Simulation summary

When ScAuZn11 [C2/m] is calculated with r²SCAN, the electronic density of states N(E_F) with SO coupling is 0.26 per eV per atom. We ran r²SCAN on Zr2CrIr2CuAl2 [P-4m2] and found that its electronic density of states N(E_F) with SO coupling is 0.23 per eV per atom and its cohesive energy including spin-orbit coupling is 5.50 eV/atom. We ran r²SCAN on Ba3Pt7Au2 [R-3m] and found that its electronic density of states N(E_F) with SO coupling is 0.54 per eV per atom. When Ba4PI2Br [P2/m] is calculated with r²SCAN+rVV10, the electronic density of states N(E_F) with SO coupling is 0.42 per eV per atom.